crystal; space group; case; theory; remark; result
CaRuCoSi2; I-4m2; (100) surface, 8.0 Å film; HSEsol; doubtful: it includes the strain energy of another functional's geometry; specific surface energy 2.19 J/m^2
Sr2PbS3; P-3m1; -; GGA-PBEsol; -; bulk modulus K 55 GPa
C₁₂H₁₈Cu₄I₄N₄; P-1, #2; -; r²SCAN+rVV10; -; "me* (3° from [100]) 0.44 m0; effective electron mass at 19° to the ab-plane normal 1.7 m0; electron effective mass at 19° from the b axis 4.5 m0"
Ce3ON2; Immm; -; r²SCAN; -; ρλ figure of merit along the worst transport axis 25.7 ×10⁻¹⁶ Ω m²
USrCsBr₆; P-31c, #163; -; HSE; -; computed smallest valence-to-conduction band separation at the same k-point 3.32 eV
WCoF₆; R-3, #148; -; GGA-PBEsol; -; "electronic density of states near the Fermi level (within about 0.2 eV) 0.734 states/eV per atom; spin polarization near the Fermi level -100 %; largest atomic spin magnetic moment 2.417 μ_B"
Ru₄CeB₄; I4₁/acd, #142; -; r²SCAN; -; "Ce 5d PDOS per atom integrated over occupied states 2.3; Ce 5d-band center vs. EF (occupied states) -3.10 eV; Ce 4f PDOS per atom integrated over occupied states 1.0; Ce 4f-band center vs. EF (occupied states) -1.02 eV; Ru 4d PDOS per atom integrated over occupied states 7.1; Ru 4d-band center vs. EF (occupied states) -2.87 eV"
Ca(OH)Cl (calcium hydroxychloride); P6₃mc, #186; point defect Li_Ca, growth conditions most conducive to defect formation; r²SCAN with HSE06 band edges; -; formation energy ΔEf with the Fermi level at the center of the bandgap 0.24 eV